DFT results

[r2SCAN] monoclinic ZrO2 [P21/c], Ga on Zr's site next to Y on Zr's site: metastable (-/2-) thermodynamic transition level above the valence band edge = 0.53 eV
[r2SCAN] polar orthorhombic hafnium(IV) oxide [Pca2₁], tantalum on the hafnium site next to lanthanum on the hafnium site: metastable (-/2-) thermodynamic transition level above the valence band edge = 4.47 eV, metastable (2-/3-) thermodynamic transition level above the valence band edge = 4.38 eV
[HSE06] β-gallium sesquioxide, sulfur on the oxygen site next to carbon on the oxygen site: metastable (3+/2+) thermodynamic transition level above the valence band edge = 1.62 eV, metastable (3+/2+) thermodynamic transition level below the conduction band edge = 2.56 eV, metastable (2+/+) thermodynamic transition level above the valence band edge = 2.21 eV, metastable (2+/+) thermodynamic transition level below the conduction band edge = 1.98 eV, metastable (+/0) thermodynamic transition level above the valence band edge = 1.61 eV, metastable (+/0) thermodynamic transition level below the conduction band edge = 2.57 eV
[r2SCAN] GaN (gallium mononitride), hydrogen at an interstitial site next to arsenic on the nitrogen site: metastable (0/-) thermodynamic transition level above the valence band edge = 1.48 eV
[r2SCAN] β-Si3N4 [P63/m], Ge on Si's site next to Si on N's site (remark: Ge_Si–Si_N can rearrange into a lower defect): metastable (-/2-) thermodynamic transition level above the valence band edge = 5.09 eV
[PBE0] bixbyite diindium trioxide, fluorine on the oxygen site next to carbon on the oxygen site: metastable (+/0) thermodynamic transition level above the valence band edge = 2.94 eV, metastable (0/-) thermodynamic transition level above the valence band edge = 2.88 eV
[r2SCAN] α-quartz GeO2 [P3121], Si on Ge's site next to a vacancy of Ge (remark: Si_Ge–v_Ge(0) has rearranged away from the named sites; the host may rearrange around Si_Ge–v_Ge(0); Si_Ge–v_Ge can rearrange into a lower defect): metastable (0/-) thermodynamic transition level above the valence band edge = 2.94 eV
[HSE06] hexagonal lanthanum sesquioxide [P3̄m1], hydrogen at an interstitial site next to nitrogen on the oxygen site (remark: N_O–H_i(+5) may not be converged): metastable (5+/4+) thermodynamic transition level above the valence band edge = 1.71 eV, metastable (5+/4+) thermodynamic transition level below the conduction band edge = 3.59 eV